* Sc8IrIn2 (space group Immm): r2SCAN meta-GGA G 40.3 GPa, E-modulus 102 GPa, Poisson's ratio (μ) 0.27, ρ 5.24 g/cc, bulk modulus −V(∂P/∂V) 72.5 GPa, universal elastic anisotropy (AU) 0.24
* B19 VPt (space group Pmma): r2SCAN + SOC MAE per unit volume 2.56 MJ/m³, E_MCA 0.46 meV per magnetic atom